LaFe2SiP (I4mm); SevenNet-l3i5 (machine-learned potential); lowest optical phonon at the zone centre (negative if imaginary): 121.9 cm⁻¹
Ba2Pd4Ge3As (P-4m2); r²SCAN; reflectance (450 nm): 35 %; reflectance (550 nm): 58 %; reflectance (633 nm): 64 %; reflectance (650 nm): 65 %
Hf3Pd4In2 (P-3m1); r²SCAN; interband ε2 (0.5 eV): 67; interband ε2 (0.75 eV): 63; interband ε2 (1 eV): 42; interband ε2 (1.25 eV): 40; interband ε2 (1.5 eV): 21; interband ε2 (2 eV): 14
IrRh2NiAl4 (R-3m), (10-10) facet, 6.0 Å thick; HSE; density of states within about 0.2 eV of the Fermi level: 0.198 states/eV per atom
Fm-3m LiF(100) deposited on P212121 BeO2H2(001); r²SCAN+rVV10 with HSE06 band edges; valence offset (film less substrate): -1.64 eV; conduction offset (film less substrate): 2.61 eV
ZnIn2Se4 (zinc indium selenide) (P-42m), temperature: 300 K; r²SCAN+rVV10; frequency below which heat is carried (50%): 39 cm-1; frequency below which heat is carried (90%): 72 cm-1
ScZrIrPd (F-43m); r²SCAN; mean Bader basin volume (Sc): 10.2 Å³; mean Bader basin volume (Zr): 13.4 Å³; mean Bader basin volume (Ir): 26.4 Å³; mean Bader basin volume (Pd): 20.9 Å³
Ag2GeTe3 (Cmc21), hole carriers; HSE06 + SOC; Seebeck coefficient at 300 K (doping 1e+18 per cm³): 381 μV/K; Seebeck coefficient at 300 K (doping 1e+19 per cm³): 200 μV/K; Seebeck coefficient at 300 K (doping 1e+20 per cm³): 88 μV/K; Seebeck coefficient at 300 K (doping 1e+21 per cm³): 36 μV/K